First-principles data

r2SCAN gives a neutral Ni vacancy in NiSe [P-3m1] (36-atom cell) an average DOS within approximately ±0.4 eV of the Fermi level of 0.843 states/eV per atom.